Simulation summary

Task: estimate the r2SCAN+rVV10 shifted to the HSE06 gap result for TcK$_{2}$CsBr$_{8}$ [P2/m].
Answer: onset of direct absorption at 10 per μm 0.78 eV and efficiency of an ideal solar cell 0.5 μm thick by direct absorption 23.4 %